Q: What does HSE give for Sr on the Hf site paired with Sr on the Hf site in ordered Hf0.5Zr0.5O2 [Pc] (atomically ordered alloy) (remark: the host may rearrange around Sr_Hf–Sr_Hf(0))?
A: The net spin moment at charge 0 is 0 μB.

Task: estimate the HSE result for Zn on Si's site next to interstitial Na in diamond cubic Si [Fd-3m].
Answer: net spin moment at charge 0 1 μB and net spin moment at charge -1 0 μB